Computed values

Compound	Symmetry	Functional	Result
Na₄Ru(NO₂)₆·H₂O	C2/c, monoclinic	r2SCAN	electron occupation of the 2p subshell per oxygen atom 4.6; centroid of the occupied O 2p PDOS (E_VBM = 0) -3.77 eV
C₇H₉NO₃	P2₁/c, monoclinic	r2SCAN+rVV10	electron occupation of the 2p subshell per carbon atom 2.7; centroid of the occupied C 2p PDOS (E_VBM = 0) -4.86 eV; electron occupation of the 1s subshell per hydrogen atom 0.6; centroid of the occupied H 1s PDOS (E_VBM = 0) -6.72 eV; electron occupation of the 2p subshell per oxygen atom 4.7; centroid of the occupied O 2p PDOS (E_VBM = 0) -3.58 eV
CsMnInCl₄	P2₁/m, monoclinic	r2SCAN+U+rVV10	electron occupation of the 5p subshell per cesium atom 6.0; centroid of the occupied Cs 5p PDOS (E_VBM = 0) -7.27 eV; electron occupation of the 3d subshell per manganese atom 5.2; centroid of the occupied Mn 3d PDOS (E_VBM = 0) -3.13 eV; electron occupation of the 5s subshell per indium atom 1.9; centroid of the occupied In 5s PDOS (E_VBM = 0) -2.08 eV
BaMgInAl2	Imm2	r2SCAN	electron occupation of the 3p subshell per aluminum atom 2.6; centre of gravity of the occupied Al 3p states with respect to the Fermi energy -2.35 eV
Sc₁₂Ni₅Sn	Immm, orthorhombic	r2SCAN	electron occupation of the 3d subshell per scandium atom 1.9; centre of gravity of the occupied Sc 3d states with respect to the Fermi energy -1.50 eV; electron occupation of the 3d subshell per nickel atom 8.9; centre of gravity of the occupied Ni 3d states with respect to the Fermi energy -2.30 eV; electron occupation of the 5s subshell per tin atom 1.4; centre of gravity of the occupied Sn 5s states with respect to the Fermi energy -7.91 eV
C₁₃H₂₁NO₃	P2₁, monoclinic	r2SCAN+rVV10	electron occupation of the 2p subshell per nitrogen atom 3.2; centroid of the occupied N 2p PDOS (E_VBM = 0) -4.58 eV
Ti₃SbTe₃	P6₃/m, hexagonal	r2SCAN+rVV10	electron occupation of the 3d subshell per titanium atom 2.9; centre of gravity of the occupied Ti 3d states with respect to the Fermi energy -1.88 eV; electron occupation of the 5s subshell per antimony atom 1.6; centre of gravity of the occupied Sb 5s states with respect to the Fermi energy -9.73 eV; electron occupation of the 5p subshell per antimony atom 3.8; centre of gravity of the occupied Sb 5p states with respect to the Fermi energy -2.99 eV
Ho₅CoSb₂	Pnma, orthorhombic	r2SCAN+rVV10	electron occupation of the 5d subshell per holmium atom 2.2; centre of gravity of the occupied Ho 5d states with respect to the Fermi energy -1.96 eV; electron occupation of the 3d subshell per cobalt atom 7.9; centre of gravity of the occupied Co 3d states with respect to the Fermi energy -1.69 eV; electron occupation of the 5s subshell per antimony atom 1.5; centre of gravity of the occupied Sb 5s states with respect to the Fermi energy -9.94 eV
Mg3(BO3)2	Pnnm	r2SCAN	electron occupation of the 2p subshell per boron atom 1.0; centroid of the occupied B 2p PDOS (E_VBM = 0) -4.45 eV; electron occupation of the 2p subshell per oxygen atom 5.2; centroid of the occupied O 2p PDOS (E_VBM = 0) -2.55 eV
C7H7ClN4	P21/c	r2SCAN+rVV10	electron occupation of the 3p subshell per chlorine atom 5.8; centroid of the occupied Cl 3p PDOS (E_VBM = 0) -0.22 eV
Fe₆OF₁₁	Cm, monoclinic	r2SCAN+U	electron occupation of the 3d subshell per iron atom 6.1; centroid of the occupied Fe 3d PDOS (E_VBM = 0) -3.89 eV; electron occupation of the 2p subshell per oxygen atom 5.2; centroid of the occupied O 2p PDOS (E_VBM = 0) -3.31 eV; electron occupation of the 2p subshell per fluorine atom 5.7; centroid of the occupied F 2p PDOS (E_VBM = 0) -5.68 eV
CoNi2AuAl4	R-3m	r2SCAN	electron occupation of the 3d subshell per cobalt atom 8.0; centre of gravity of the occupied Co 3d states with respect to the Fermi energy -2.32 eV; electron occupation of the 3d subshell per nickel atom 9.0; centre of gravity of the occupied Ni 3d states with respect to the Fermi energy -2.40 eV; electron occupation of the 5d subshell per gold atom 9.5; centre of gravity of the occupied Au 5d states with respect to the Fermi energy -6.64 eV
Sn₃Br₅F	C2/m, monoclinic	r2SCAN+rVV10	electron occupation of the 2p subshell per fluorine atom 5.6; centroid of the occupied F 2p PDOS (E_VBM = 0) -4.71 eV
V₃AsN	Cmcm, orthorhombic	r2SCAN	electron occupation of the 3d subshell per vanadium atom 3.8; centre of gravity of the occupied V 3d states with respect to the Fermi energy -2.34 eV; electron occupation of the 4s subshell per arsenic atom 1.6; centre of gravity of the occupied As 4s states with respect to the Fermi energy -12.55 eV; electron occupation of the 4p subshell per arsenic atom 3.8; centre of gravity of the occupied As 4p states with respect to the Fermi energy -4.64 eV
Zr₃Ir₂PtZn₃	P-62m, hexagonal	r2SCAN	electron occupation of the 3d subshell per zinc atom 9.9; centre of gravity of the occupied Zn 3d states with respect to the Fermi energy -7.28 eV
Y₃AgIn	Cmcm, orthorhombic	r2SCAN	electron occupation of the 4d subshell per yttrium atom 2.0; centre of gravity of the occupied Y 4d states with respect to the Fermi energy -1.58 eV; electron occupation of the 4d subshell per silver atom 9.8; centre of gravity of the occupied Ag 4d states with respect to the Fermi energy -5.02 eV; electron occupation of the 5s subshell per indium atom 1.2; centre of gravity of the occupied In 5s states with respect to the Fermi energy -5.85 eV
Hf3VFe8	R3m	r2SCAN	electron occupation of the 5d subshell per hafnium atom 3.2; centre of gravity of the occupied Hf 5d states with respect to the Fermi energy -2.53 eV; electron occupation of the 3d subshell per vanadium atom 3.8; centre of gravity of the occupied V 3d states with respect to the Fermi energy -2.11 eV; electron occupation of the 3d subshell per iron atom 6.7; centre of gravity of the occupied Fe 3d states with respect to the Fermi energy -2.62 eV
Ge₂AsTe₄	C2/m, monoclinic	r2SCAN+rVV10	electron occupation of the 4s subshell per germanium atom 1.8; centre of gravity of the occupied Ge 4s states with respect to the Fermi energy -7.69 eV; electron occupation of the 4p subshell per germanium atom 2.3; centre of gravity of the occupied Ge 4p states with respect to the Fermi energy -4.22 eV; electron occupation of the 4s subshell per arsenic atom 1.9; centre of gravity of the occupied As 4s states with respect to the Fermi energy -10.88 eV
Zn2V3O8	C2/m	r2SCAN+U	electron occupation of the 3d subshell per zinc atom 9.9; centroid of the occupied Zn 3d PDOS (E_VBM = 0) -5.45 eV; electron occupation of the 3d subshell per vanadium atom 2.9; centroid of the occupied V 3d PDOS (E_VBM = 0) -3.55 eV; electron occupation of the 2p subshell per oxygen atom 5.0; centroid of the occupied O 2p PDOS (E_VBM = 0) -3.92 eV
Tb4GaSbS9	Aea2	r2SCAN	electron occupation of the 5d subshell per terbium atom 1.8; electron occupation of the 4s subshell per gallium atom 0.9; centroid of the occupied Ga 4s PDOS (E_VBM = 0) -7.49 eV; electron occupation of the 4p subshell per gallium atom 1.7; electron occupation of the 5s subshell per antimony atom 1.8; centroid of the occupied Sb 5s PDOS (E_VBM = 0) -7.97 eV
Na₃NpO₄(OH)₂·2H₂O	P2₁/c, monoclinic	r2SCAN	electron occupation of the 1s subshell per hydrogen atom 0.3; centroid of the occupied H 1s PDOS (E_VBM = 0) -6.34 eV
La2RhPt3As4	P-4m2	r2SCAN	electron occupation of the 5d subshell per lanthanum atom 2.1; centre of gravity of the occupied La 5d states with respect to the Fermi energy -3.00 eV; electron occupation of the 4f subshell per lanthanum atom 0.2; centre of gravity of the occupied La 4f states with respect to the Fermi energy -2.02 eV; electron occupation of the 4d subshell per rhodium atom 8.3; centre of gravity of the occupied Rh 4d states with respect to the Fermi energy -2.30 eV
C₆H₅O₂N	P-1, triclinic	r2SCAN+rVV10	electron occupation of the 2p subshell per nitrogen atom 3.6; centroid of the occupied N 2p PDOS (E_VBM = 0) -3.86 eV
RbPaOCl₄	C2/m, monoclinic	r2SCAN+rVV10	electron occupation of the 4p subshell per rubidium atom 6.0; centroid of the occupied Rb 4p PDOS (E_VBM = 0) -8.40 eV; electron occupation of the 6d subshell per protactinium atom 1.7; centroid of the occupied Pa 6d PDOS (E_VBM = 0) -2.41 eV; electron occupation of the 5f subshell per protactinium atom 1.5; centroid of the occupied Pa 5f PDOS (E_VBM = 0) -1.40 eV